First-principles data

r²SCAN run on MgHfRh2Ga2 [No. 164] finished: ⟨V_Bader⟩(Mg) = 5.5 Å^3, ⟨V_Bader⟩(Hf) = 14.0 Å^3, ⟨V_Bader⟩(Rh) = 22.4 Å^3, ⟨V_Bader⟩(Ga) = 15.9 Å^3
AM05 run on KB3S5 [No. 1] finished: formation enthalpy = -0.7 eV/atom
r²SCAN with HSE06 band edges run on KCu4AsS4 [No. 4], Se-on-As substitution, in the growth that favours it most (remark: further charges may be stable) finished: charge-state +1 formation energy (EF at the VB maximum) = 1.07 eV, charge-state 0 formation energy (EF at the VB maximum) = 2.14 eV, charge-state -1 formation energy (EF at the VB maximum) = 2.92 eV, charge-state -2 formation energy (EF at the VB maximum) = 4.72 eV, charge-state -3 formation energy (EF at the VB maximum) = 6.51 eV
r²SCAN run on 2H-WSe2 [P63/mmc], Mo on W's site next to a vacancy of Se finished: binding energy for (Mo_W-V_Se) (q = 0) formed from Mo_W (q = 0) + V_Se (q = 0) (energy cost of separating the pair) = -0.03 eV, binding energy for (Mo_W-V_Se) (q = -1) formed from Mo_W (q = 0) + V_Se (q = -1) (energy cost of separating the pair) = 0.15 eV
r²SCAN+rVV10 shifted to the HSE06 gap run on AgNO2 [No. 44] finished: a-axis refractive index at 589 nm = 1.79, refractive index along the b axis at 589 nm = 2.42, RI at 589 nm (along c) = 2.01
r²SCAN run on Ce3WN6 [No. 36] finished: hole effective mass along [001] = 1.4 m_0, hole effective mass along b = 4.3 m_0, hole effective mass along the a axis = 9.8 m_0
GGA-PBEsol run on Rb2AgNbO4 [No. 121], on the lattice of Rb2KNbO4 finished: average nearest-neighbor distance ⟨dNN⟩ = 2.183 Å, Ag-site bond length averaged over the 4 nearest neighbours = 2.640 Å
r²SCAN run on LaHfIr2Al [No. 119] finished: formation enthalpy = -0.9 eV/atom
r²SCAN run on SrAgAs [No. 189] finished: distance between the nearest silver and arsenic atoms = 2.87 Å, distance between the nearest strontium and arsenic atoms = 3.09 Å
r²SCAN run on Nb7P4 [No. 12] finished: bulk elastic modulus = 211 GPa
r²SCAN run on YScNi4 [No. 216] finished: Y 4d orbital occupancy per atom = 2.5, barycentre of the filled part of the Y 4d band referenced to the Fermi energy = -2.67 eV, Sc 3d orbital occupancy per atom = 1.9, barycentre of the filled part of the Sc 3d band referenced to the Fermi energy = -2.31 eV, Ni 3d orbital occupancy per atom = 8.9, barycentre of the filled part of the Ni 3d band referenced to the Fermi energy = -2.02 eV
HSE run on Rb2CoS2 [No. 72], Sr-on-Rb substitution, 1 in 12 (remark: not the ground state) finished: lattice parameter a = 6.941 Å, b-axis length = 13.10 Å, lattice constant c = 6.253 Å, ⟨dNN⟩ (dopant site, 10-fold coordination) = 3.369 Å, per-atom volume change ΔV/V0 = -2.532 %
r²SCAN run on Y2GeMoO8 [I-4] (remark: signs depend on the cell's orientation) finished: ionic Pockels tensor component r41^ion = -2.37 pm/V, ionic Pockels tensor component r63^ion = -1.20 pm/V, ionic Pockels tensor component r51^ion = -0.76 pm/V, ionic Pockels tensor component r13^ion = -0.54 pm/V
r²SCAN run on TlMgAsO4·6H2O [No. 31] finished: powder SHG coefficient = 1.10 pm/V, largest nonlinear optical coefficient d with fundamental and second harmonic polarised in the same direction = 2.04 pm/V, Miller's rule coefficient Δ = 0.255 pm/V
r²SCAN run on Pt2GaGe [No. 11] finished: formation enthalpy = -0.6 eV/atom
r²SCAN run on La2CrO6 [No. 15], at 300 K finished: 90% quantile of the κL-weighted phonon frequency distribution = 340 1/cm
r²SCAN run on Ni2Pd8Al [No. 12] finished: Fermi-level DOS projected onto Ni 3d orbitals (per eV per Ni atom) = 1.07, Fermi-level DOS projected onto Pd 4d orbitals (per eV per Pd atom) = 0.63, Fermi-level DOS projected onto Al 3p orbitals (per eV per Al atom) = 0.22
r²SCAN run on CaPd6Bi [No. 123] finished: NN Pd–Pd separation = 2.85 Å, distance between the nearest calcium and palladium atoms = 2.87 Å, distance between the nearest palladium and bismuth atoms = 2.87 Å
r²SCAN run on Ho5Ge3C [P63/mcm] finished: wavelength of the reflectance dip = 650 nm, R at the reflectance dip = 40 %
r²SCAN with spin–orbit coupling run on stannite CuZn2GaSe4 [No. 121] (remark: The undoped crystal's own electrons and holes change the coefficient by 10 μV/K or more up to 10¹⁸ per cm³ at 900 K, and the second set's often at heavier doping and lower temperature too. Those values hang on the gap, and on giving electrons and holes the same relaxation time. r2SCAN usually makes a gap too narrow. HSE06 gives these bands a gap of 1.73 eV) finished: σa/τ (undoped, 600 K) = 0.00026 ×10¹⁸ per Ω m s, σa/τ (undoped, 900 K) = 0.013 ×10¹⁸ per Ω m s, relaxation-time-normalized electrical conductivity of the undoped crystal parallel to the c axis at 600 K = 0.00026 ×10¹⁸ per Ω m s, relaxation-time-normalized electrical conductivity of the undoped crystal parallel to the c axis at 900 K = 0.014 ×10¹⁸ per Ω m s
r²SCAN run on Zn4As2Se [No. 63] finished: volume = 21 Å3/atom
r²SCAN run on YPt4Sn12 [Im-3] finished: Fermi-level DOS projected onto Y 4d orbitals (per eV per Y atom) = 0.58, Fermi-level DOS projected onto Pt 5d orbitals (per eV per Pt atom) = 0.12, Fermi-level DOS projected onto Sn 5s orbitals (per eV per Sn atom) = 0.056, Fermi-level DOS projected onto Sn 5p orbitals (per eV per Sn atom) = 0.49
LDA run on zinc blende CdTe, -1.6% uniaxial strain along [110] finished: computed minimum direct band gap = 0.523 eV [experiment: unstrained CdTe (β, F-43m): band gap = 1.44 eV (300 K)]
r²SCAN run on Ca2P6O17 [No. 4] finished: ⟨V_Bader⟩(Ca) = 12.2 Å^3, ⟨V_Bader⟩(P) = 2.9 Å^3, ⟨V_Bader⟩(O) = 17.6 Å^3
GGA-PBEsol run on B11 TiAg, +3.6% shear strain between [100] and [001] finished: lowest optical-branch frequency at the BZ center (negative for an imaginary mode) = 93.36 1/cm
PET-OMat-S (machine-learned potential) run on AlBAs2 [No. 31] finished: Γ-point frequency of the computational cell's topmost phonon branch = 594.0 1/cm
r²SCAN+rVV10 run on AgTiPS5 [No. 2] finished: energy above hull (E_hull) = 9 meV/atom, cohesive energy = 4.10 eV/atom, density ρ = 3.20 g/cm^3
r²SCAN run on Ti2RuPdSb2 [I-42d] finished: Sb 5s orbital occupancy per atom = 1.5, occupied Sb 5s band centre relative to the VBM = -10.01 eV, Sb 5p orbital occupancy per atom = 3.7, occupied Sb 5p band centre relative to the VBM = -3.41 eV
r²SCAN run on V6GaAl [No. 38] finished: elastic shear modulus = 82.4 GPa, elastic modulus (E) = 210 GPa, Poisson's coefficient ν = 0.27, density ρ = 6.10 g/cm^3, bulk modulus of elasticity = 154 GPa, universal elastic anisotropy (AU) = 0.39
r²SCAN+rVV10 run on KLaS2 [No. 166] finished: electron DOS mass mde = 1.6 m_0, effective density of states in the conduction band at 300 K = 5.2e+19 per cm³, E_CB2 − E_CB1 = 1.15 eV, effective hole mass = 1.8 m_0, density of states effective mass of holes = 3.1 m_0, effective density of states for holes at T = 300 K = 1.4e+20 per cm³
GGA-PBEsol run on CaGa2 [P63/mmc] finished: volume = 20 Å3/atom
r²SCAN+rVV10 run on CsZnInAs2 [No. 12] finished: Cs 5p orbital occupancy per atom = 6.0, occupied Cs 5p band centre relative to the VBM = -9.26 eV, Zn 3d orbital occupancy per atom = 10, occupied Zn 3d band centre relative to the VBM = -7.13 eV, In 5s orbital occupancy per atom = 1.1, occupied In 5s band centre relative to the VBM = -6.10 eV